Calculated properties

Crystal & Space group & Functional & Result \\
\hline
Cs2 I5 Li1 Pu1 & Cmc2₁ & r²SCAN+U & shortest Li–I distance 2.69 Å; shortest Pu–I distance 3.20 Å; shortest Cs–I distance 3.76 Å \\
Co1 F12 Ta2 & P-1 & r²SCAN+U+rVV10 & shortest Ta–F distance 1.84 Å; shortest Co–F distance 2.02 Å \\
Ta1 Ti1 W4 & Cmmm & r²SCAN & dNN(W–W) 2.69 Å; shortest Ta–W distance 2.78 Å; shortest Ti–W distance 2.79 Å \\
As12 Co4 Sr1 & Im-3 & r²SCAN & shortest Co–As distance 2.38 Å; shortest Sr–As distance 3.16 Å \\